(010)-oriented LuO$_2$ surface (C2/m), 7.1 Å film
functional: DFT-PBEsol
surface energy per unit area: 1.5 J/m²

YCr$_2$SiC (Cmcm)
functional: DFT-r2SCAN
net magnetic moment μ: 0.0 μB per atom

Rb2CuAuBr2Cl4 (I4/mmm)
functional: r²SCAN+rVV10
energy above the convex hull: 30 meV atom⁻¹
energy of cohesion: 3.01 eV/atom
D$_{calc}$: 4.51 g/cm^3
formation energy with SOC: -1.227 eV/atom

ZnInGaTeSe3 (P1)
functional: DFT-r2SCAN
remark: signs depend on the cell's orientation
second harmonic generation (SHG) coefficient d$_{14}$: -46.4 pm/V
second harmonic generation (SHG) coefficient d$_{32}$: -8.53 pm/V
second harmonic generation (SHG) coefficient d$_{22}$: -5.97 pm/V
second harmonic generation (SHG) coefficient d$_{16}$: 5.79 pm/V
second harmonic generation (SHG) coefficient d$_{33}$: -4.59 pm/V
second harmonic generation (SHG) coefficient d$_{23}$: -3.97 pm/V

Ba3Ir(CN)3 (P63/m), (10-10) surface
functional: DFT-r2SCAN
surface energy per unit area: 0.5 J/m²

Ag$_2$BeSiTe$_4$ (I$\bar{4}$), at 300 K
functional: r²SCAN+rVV10
median heat-carrier MFP: 40 nm
median v$_g$ of heat-carrying phonons: 1.6 km/s
median phonon scattering time for heat-carrying modes: 20 ps

BaSr$_2$GaO$_4$F (I4/mcm)
functional: DFT-r2SCAN
electron density-of-states effective mass: 0.41 m0
conduction band effective density of states N$_c$ at 300 K: 6.6e+18 cm⁻³
energy separation between the two lowest conduction bands: 1.10 eV
m$_h$: 3.1 m0
density of states effective mass of holes: 6.1 m0
N$_v$ at 300 K: 3.8e+20 cm⁻³

ordered BaTe$_{0.25}$S$_{0.75}$ (Cmmm)
functional: r²SCAN+rVV10
Ba-projected ⟨ω$_{ph}$⟩: 86 1/cm
Te-projected ⟨ω$_{ph}$⟩: 96 1/cm
S-projected ⟨ω$_{ph}$⟩: 164 1/cm

FeSi$_4$P$_4$ (P1)
functional: DFT-r2SCAN
remark: signs depend on the cell's orientation
piezoelectric tensor component e$_{11}$: 0.25 C/m²
piezoelectric tensor component e$_{12}$: 0.04 C/m²
piezoelectric tensor component e$_{13}$: -0.07 C/m²
piezoelectric tensor component e$_{14}$: 0.00 C/m²
piezoelectric tensor component e$_{15}$: 0.03 C/m²
piezoelectric tensor component e$_{16}$: -0.02 C/m²

ordered Mg$_{0.4}$Hg$_{0.4}$Zn$_{0.2}$S (R3m), -2.25% biaxial strain in the (11-20) plane, other dimensions held
functional: MACE-MPA-0 (machine-learned potential)
lowest zone-center optical phonon frequency (negative if imaginary): 18.93 1/cm

ScGe(010) [Cmcm] on a CuAlS$_2$(110) [I$\bar{4}$2d] substrate
functional: r²SCAN+rVV10
remark: this method failed a lab check: work of separation
interface separation energy: 1.31 J/m²

Co$_2$CrGe (P4/mmm)
functional: DFT-r2SCAN
magnitude of C$_Q$(Cr): 5.17 MHz
highest Cr NQR frequency: 2.59 MHz
electric field gradient V$_{zz}$ at Ge: 6.16 ×10²¹ V/m²
Ge-site field-gradient asymmetry parameter: 0.00
magnitude of C$_Q$(Ge): 29.2 MHz
highest Ge NQR frequency: 4.86 MHz